At the r²SCAN level, La3ONS2 in No. 12 shows a density of states effective mass for electrons of 1.4 m_0, an effective density of states for electrons at T = 300 K of 4e+19 cm^-3, a ΔE to next CB of 0.35 eV, a hole effective mass mp* of 4.1 m_0, a hole DOS effective mass of 4.8 m_0 and an effective density of states in the valence band at 300 K of 2.7e+20 cm^-3. According to r2SCAN+U, Ra2CuAmO6 in I4/mmm has a distance to the convex hull of 0.0 meV per atom, a D_calc of 9.31 g cm⁻³ and a DFT+SOC formation energy of -2.444 eV/atom. At the r2SCAN+U level, Zn2WMoO6 (zinc tungsten molybdenum oxide) in No. 14 shows a volume of 10.8 Å³ per atom. At the HSE06 level, LaCO in No. 12 shows a theoretical E_gap of 4.42 eV. According to PBEsol, Y2Sc2Se3S in No. 6 ((001)-plane biaxial strain: -2%) has a DOS within ~0.2 eV of EF of 0.265 states/eV per atom, an E(ε) − E(0) of 7.637 meV per atom and an average of the two in-plane principal stresses (tension taken as positive) of -2.980 GPa. According to r²SCAN, HoFe2B2 (holmium iron boride) in No. 139 has an ε′(633 nm) of 4.5 and an optical dielectric constant (imaginary part, 633 nm) of 19. At the r2SCAN+rVV10 level, CsNaSbCl6 in No. 149 shows a volume of 34.6 Å³ per atom. According to PBEsol, Zr3CuN (zirconium copper nitride) in No. 63 has a formation energy of -0.95 eV/atom. According to DD-RSH-CAM, As on In's site in InAsS3 in Pnma (remark: further charges may be stable) has a trap level Et − Ev (+/2+) of 0.33 eV, a trap depth Ec − Et (+/2+) of 1.55 eV, a trap level Et − Ev (0/+) of 0.70 eV and a trap depth Ec − Et (0/+) of 1.17 eV. According to strained cells' levels (r2SCAN, without spin-orbit coupling), Ga2SiTe in No. 122 (temperature: 600, bands: hse06, carriers: holes, doping: 19) has a hole deformation potential of 1.8 eV. According to HSE06, AgGaGe2Se6 in No. 9 has a theoretical direct gap Eg^dir of 2.19 eV and a theoretical electronic band gap Eg with SOC included of 2.15 eV. In experiments on AgGaGe2Se6 (Fdd2), the optical gap is 2.24 eV (single crystal, 200 K). In experiments on AgGaGe2Se6 (phase not stated), the optical gap is 2.29 eV (single crystal, 150 K). According to r2SCAN+rVV10, C8H24O4P2S in No. 137 has an EFG Vzz (S) of -0.025 ×10²¹ V/m², a quadrupole asymmetry parameter for sulfur of 0.00, a magnitude of CQ(S) of 0.042 MHz and a highest S NQR frequency of 0.021 MHz. According to r2SCAN+U, Sr2CrSnO6 (strontium chromium tin oxide) in No. 12 has an oxygen 2p occupation number per atom of 5.1 and a barycentre of the filled part of the O 2p band referenced to the valence band edge Ev of -2.64 eV. According to HSE06, CaFe2O4-type NaAlGeO4 has a theoretical E_gap of 5.13 eV. At the r²SCAN level, ZrPN3 in No. 15 (evaluated at temperature T = 300 K) shows a lattice thermal conductivity along the a axis of 8.5 W/m-K, a lattice thermal conductivity along [010] of 6.7 W/m-K and a lattice thermal conductivity κl in the c direction of 9.9 W/m-K. At the r²SCAN level, CaCuP in P-6m2 shows an EFG Vzz (Ca) of -0.89 ×10²¹ V/m², a quadrupole asymmetry parameter for calcium of 0.00, a magnitude of CQ(Ca) of 0.879 MHz, a highest Ca NQR frequency of 0.188 MHz, an EFG Vzz (Cu) of 10.8 ×10²¹ V/m² and a quadrupole asymmetry parameter for copper of 0.00. At the r2SCAN+rVV10 level, hexagonal Ti(0001) on hexagonal La(0001) shows an ideal work of separation of 2.72 J m-2, a smallest cross-interface atomic separation of 2.97 Å and a contact potential difference Φ(Ti) − Φ(La) of 1.43 eV. According to r²SCAN, a (10-14) slab of KLuO2 (potassium lutetium oxide) in No. 166 has an E_vac − E_VBM of 3.83 eV. According to r²SCAN, the Zr-Cu-Au compound ZrCuAu in No. 187 (remark: metallic, and in good metals electrons carry most of the heat) has an electronic contribution to the thermal conductivity at 300 K (Wiedemann–Franz law) of 23 W/m-K, a bulk/shear modulus ratio of 3.05, a longitudinal sound velocity of 4.21 km s⁻¹, a transverse acoustic velocity of 2.01 km s⁻¹, an average elastic wave velocity vm of 2.26 km s⁻¹, a θ_Debye of 262 K and a κL,min of 0.70 W/m-K. At the r²SCAN level, ordered Hf0.5Zr1.5Co in No. 42 shows a ρ × λ (worst axis) of 21.5 ×10⁻¹⁶ Ω m². At the r²SCAN level, InSn2S3 (indium tin sulfide) in No. 71 shows a ρ × λ (worst axis) of 39.2 ×10⁻¹⁶ Ω m². At the r²SCAN level, CuScSnS3 (copper scandium tin sulfide) in No. 36 shows a formation energy of -1.13 eV/atom. At the r²SCAN level, Cu3(OH)2F4 in No. 14 shows a one-dimensional rms displacement of Cu atoms at 0 K of 0.043 Å, a one-dimensional rms displacement of O atoms at 0 K of 0.055 Å, a one-dimensional rms displacement of H atoms at 0 K of 0.125 Å and a one-dimensional rms displacement of F atoms at 0 K of 0.066 Å. At the r²SCAN level, the Sc-Pd-Au compound Sc4PdAu5 in No. 123 shows a shear modulus G of 42 GPa and a Young modulus of 113 GPa.